Within r²SCAN, monoclinic Ba$_2$Ga$_2$Ge$_2$P (C2/m) is found to have a permittivity at 633 nm (ε1) of 7.5 and a permittivity at 633 nm (ε2) of 19.
orthorhombic Bi$_6$Cu$_3$S$_{10}$I (Pnma) was studied in PBE, where its formation energy equals -0.32 eV per atom.
Within r²SCAN, orthorhombic LaSc$_5$In$_6$ (Immm) is found to have a width of hyperbolic range of 0.00 eV and a mean interband ε2 from 800 to 2500 nm of 37.
Within r2SCAN+rVV10, Fm-3m YSb(100) on P63/mmc Zr(10-11) is found to have a work of separation of 2.29 J/m², a shortest distance across of 3.01 Å and a contact potential of 0.205 eV.